orthorhombic CaLaRh2P2 in Imm2, compare: mixture by RPBE -> electronic band gap from the Hammer–Hansen–Nørskov (RPBE) functional 0.00 eV
cubic CaZrF6 in Fm-3m, compare: mixture by RPBE -> electronic band gap from the Hammer–Hansen–Nørskov (RPBE) functional 6.82 eV
rhombohedral LiPdF2 in R-3m, compare: mixture by RPBE -> electronic band gap from the Hammer–Hansen–Nørskov (RPBE) functional 0.00 eV
Li4In in R-3m, compare: mixture by RPBE -> electronic band gap from the Hammer–Hansen–Nørskov (RPBE) functional 0.00 eV